At the r2SCAN+U level, Li4NiOsO6 [C2] shows a formation energy per atom of -1.8 eV atom⁻¹.
According to r2SCAN+rVV10, a Fm-3m Au (100)/Fm-3m CsF (100) junction has a shortest distance across the interface of 3.88 Å and an interface dipole Δ of 0.634 eV.
At the PBEsol+DMFT level, Pd9MnW2 [P4/mmm] shows a largest long-lived d-shell local moment in the paramagnetic state of 4.090 μB and an instantaneous d-shell moment (maximum over sites) of 4.155 μB.
At the r2SCAN meta-GGA level, Ti3Rh5Pd [P63/mcm] shows a ρλ product along the least favorable axis of 23.1 ×10⁻¹⁶ Ω m².
According to r2SCAN meta-GGA, SrAg8Ga4 [I4/mmm] has an elastic shear modulus of 20.1 GPa, a Young's modulus of 55.7 GPa, a Poisson ratio of 0.39, a volumetric mass density of 8.61 g/cm3, an incompressibility K of 83.5 GPa and a universal anisotropy index A^U of 2.7.
At the vdW-DF3-opt2 level, jeppeite (K2Ti6O13) [C2/m] shows a formation energy per atom of -3.1 eV atom⁻¹.
According to HSE06+SOC, CdHg2S3 [Cc] has an intrinsic conductivity normalised by the relaxation time τ at 600 K of 0.00061 ×10¹⁸ per Ω m s and an intrinsic conductivity normalised by the relaxation time τ at 900 K of 0.023 ×10¹⁸ per Ω m s.
According to r2SCAN+rVV10, a Fm-3m La (110)/Pnma Sr3SiO (100) junction has a shortest distance across the interface of 3.10 Å and an interface dipole Δ of 0.96 eV.